Calculated properties

Crystal  Symmetry  System  Theory  Result
zinc-blende MnN  F-43m  double counting: following, bands: pbesol, kelvin: 600  PBEsol+DMFT at 600 K, paramagnetic  calculated paramagnetic-phase band gap from dynamical mean-field theory 0.0 eV; correlation-induced mass enhancement calculated with DMFT 2.35; DMFT-calculated electronic heat capacity coefficient per f.u. 7.9 mJ/(mol K²); largest long-time local moment (z component, paramagnetic DMFT) 1.06 Bohr magnetons; largest single-axis instantaneous local moment from dynamical mean-field theory 2.21 Bohr magnetons
LaPt5Ge2  Immm  -  r2SCAN  maximum ρλ over the transport axes 22.2 ×10⁻¹⁶ Ω m²
trigonal SrMn(CO3)2  P-31c  -  r2SCAN+U  magnetic moment per atom 0.00 μ_B/atom
hexagonal La3Mg3Pd2In  P-62m  -  r2SCAN  magnitude of CQ(Mg) 0.758 MHz; highest-frequency Mg NQR line 0.211 MHz; zz component of the Pd electric-field-gradient tensor in its principal axis system 11.0 ×10²¹ V/m²; asymmetry parameter η of the Pd EFG tensor 0.00; magnitude of CQ(Pd) 175 MHz; highest-frequency Pd NQR line 52.6 MHz
orthorhombic ScAgAl2  Pnma  -  r2SCAN  ε″ (interband, 3 eV) 14; ε″ (interband, 5 eV) 9.3
KCu(HSeO3)2Br  P2/c  -  HSE06  max. abs. magnetic moment per Cu atom (within atomic spheres) 0.76 Bohr magnetons
rhombohedral RbSmS2  R-3m  n-type carriers  HSE06  max. power factor/τ (T = 300 K) 12 ×10¹⁰ W/(m K² s); max. power factor/τ (T = 600 K) 33 ×10¹⁰ W/(m K² s); max. power factor/τ (T = 900 K) 58 ×10¹⁰ W/(m K² s)
tetragonal Ba2H2BrI  P4mm  -  r2SCAN  D_calc 4.824 g/cm³; mean nearest-neighbor separation 2.949 angstrom; lattice constant a 4.622 angstrom; cell length c 7.791 angstrom; avg. NN distance at the Ba site (4 neighbors) 2.698 angstrom